* Cs3OF in P21/m: r2SCAN+rVV10 shifted to the HSE06 gap refractive index n (λ → ∞) 1.82, optical permittivity ε_opt 3.31, n(589 nm) 1.91, birefringence Δn at long wavelengths 0.132, 589 nm birefringence 0.192, photon energy hν at the 1 per micron onset of direct absorption 2.94 eV
* AgCsF2 in No. 63: r2SCAN shifted to the HSE06 gap refractive index n (λ → ∞) 1.65, optical permittivity ε_opt 2.74, n(589 nm) 1.68, birefringence Δn at long wavelengths 0.023, 589 nm birefringence 0.031, Abbe's number 42